Computed values

r2SCAN run on Y₃Ni₂AuIn₃ [No. 189] finished: average QTAIM charge of Y = 1.62 e, average QTAIM charge of Ni = -1.25 e, average QTAIM charge of Au = -1.36 e, average QTAIM charge of In = -0.33 e
r²SCAN+U run on Ca2Fe2O5 [Ima2] finished: average QTAIM charge of Ca = 1.59 e, average QTAIM charge of Fe = 1.82 e, average QTAIM charge of O = -1.36 e
r²SCAN+rVV10 run on TlSr₂YBr₈ [No. 10] finished: average QTAIM charge of Tl = 0.70 e, average QTAIM charge of Sr = 1.60 e, average QTAIM charge of Y = 2.11 e, average QTAIM charge of Br = -0.75 e
r2SCAN run on ZrNi6Ge6 [P6/mmm] finished: average QTAIM charge of Zr = 1.53 e, average QTAIM charge of Ni = -0.17 e, average QTAIM charge of Ge = -0.09 e